Simulation summary

When HgSr (Pm-3m) is calculated with PW91, the unit cell volume (2 atoms) is 64.57 Å³. When NbO8Sr4V (Cmmm) is calculated with PBE+U, the unit-cell volume (28 atoms) is 409.1 Å³ and the volume per atom is 14.61 Å³. We ran PET-OMat-S (machine-learned potential) on Al2In3N3P2 (R3m) and found that its volume of the conventional unit cell (hexagonal axes) is 524.9 Å³ and its number of atoms in the cell is 30. We ran PBEsol on alpha-Sn (Fd-3m) and found that its cell volume V (8 atoms) is 279.8 Å³ and its volume per atom is 34.98 Å³. We ran r2SCAN on MgFeCo2C (C2/m) and found that its unit cell volume (Z = 2) is 113.2 Å³ and its volume per atom is 11.32 Å³. When NaAlSi (P-6m2) is calculated with WC, the unit-cell volume is 70.97 Å³ and the number of formula units Z is 1. When AlAs2Ga (R3m) is calculated with HSE06+D3, the cell volume V (hexagonal axes) is 530.2 Å³ and the number of formula units Z is 6. When AgAlAuY (F-43m) is calculated with WC, the conventional cell volume is 306.5 Å³ and the number of formula units Z is 4. We ran r2SCAN on Li3PS2Se2 (Fmm2) and found that its cell volume (Z = 4) is 673.8 Å³ and its volume per atom is 21.06 Å³. When Pt2Mo-type VNi2 (Immm) is calculated with HSE12s, the unit cell volume is 65.34 Å³ and the number of atoms in the cell is 6. When CaCu2S4Si (I-42m) is calculated with r2SCAN+rVV10, the unit cell volume (16 atoms) is 307.8 Å³. When RbCaH2F (P4/mmm) is calculated with PET-MAD-S 1.6+D3(BJ) (machine-learned potential), the unit cell volume (Z = 1) is 88.54 Å³.